| Compound | Space group | Functional | Remark | Result |
|---|---|---|---|---|
| Mn<sub>6</sub>PdFe<sub>2</sub> | C2/m | TM | not the ground state; doubtful | magnetic moment 1.64 μB per formula unit |
| Ga<sub>3</sub>LaO<sub>3</sub> | R3m | r2SCAN meta-GGA | - | net magnetic moment per formula unit 0.00 μB |
| IrSc<sub>5</sub>Bi<sub>6</sub>Te<sub>6</sub>O<sub>36</sub> | P321 | r2SCAN meta-GGA | - | magnetic moment 0.00 μB/formula unit |
| RuMg<sub>2</sub>O<sub>4</sub> | Cmce | revPBE | another spin order may be lower | magnetic moment 1.98 μB/formula unit |
| Cu<sub>2</sub>RhPt | Fm-3m | r2SCAN meta-GGA | another spin order may be lower | net moment per formula unit 1.44 μB |
| Ni<sub>3</sub>Re<sub>4</sub>Mo | Amm2 | r2SCAN meta-GGA | - | net magnetic moment 0.00 μB/formula unit |
| NiCoRu | P3m1 | DFT (PBEsol) | another spin order may be lower | net moment 1.63 μB per formula unit |
| CrTl<sub>2</sub>NaF<sub>6</sub> | Fm-3m | PBE+U | - | net magnetic moment per formula unit 3.0 μB |
| ScLiRb<sub>2</sub>F<sub>6</sub> | P4/mmm | r2SCAN meta-GGA | - | total spin moment 0.00 μB per formula unit |
| PdBiAs | P213 | r²SCAN+rVV10 | - | magnetic moment 0.00 μB per formula unit |
| NbKN<sub>2</sub> | Pbca | r2SCAN meta-GGA | - | total spin moment 0.00 μB/formula unit |
| SiO | R-3 | r2SCAN meta-GGA | - | magnetic moment 0.00 μB/formula unit |
| GaNi<sub>4</sub>Mn<sub>2</sub>Ge | C2/m | r2SCAN meta-GGA | - | magnetic moment per formula unit 9.30 μB |
| Mn<sub>7</sub>GeN<sub>2</sub> | P4/mmm | r2SCAN meta-GGA | - | total magnetic moment 2.61 μB/formula unit |
| MnF3 | Pbam | r²SCAN+U | - | total spin moment 4.0 μB/formula unit |
| KTl2Bi | Fm-3m | DFT (PBE) | - | total spin moment 0.00 μB per formula unit |
| CdCa<sub>3</sub>O<sub>4</sub> | Cmmm | r²SCAN+rVV10 | - | net moment 0.00 μB per formula unit |
| Ti3Cr3GaGe2 | P-62m | r2SCAN meta-GGA | - | net moment 4.71 μB/formula unit |
| CsLaS2 | R-3m | r²SCAN+rVV10 | - | magnetic moment 0.00 μB per formula unit |
| Fe<sub>3</sub>VScY | P6<sub>3</sub>mc | r2SCAN meta-GGA | - | net magnetic moment per formula unit 2.54 μB |
| TaCo<sub>2</sub>O<sub>6</sub> | P4<sub>2</sub>/mnm | r2SCAN meta-GGA | - | total spin moment per formula unit 1.00 μB |
| BaAg2Sn2 | I4/mmm | DFT (PBE) | - | magnetic moment 0.00 μB per formula unit |
| MoTi<sub>5</sub>Sc<sub>2</sub>N<sub>8</sub> | C2/m | r2SCAN meta-GGA | - | total magnetic moment 0.46 μB per formula unit |
| thortveitite-type Mn<sub>2</sub>P<sub>2</sub>O<sub>7</sub> | - | AM05 | other calculations of this phase find no net moment | magnetic moment 10.00 μB/formula unit |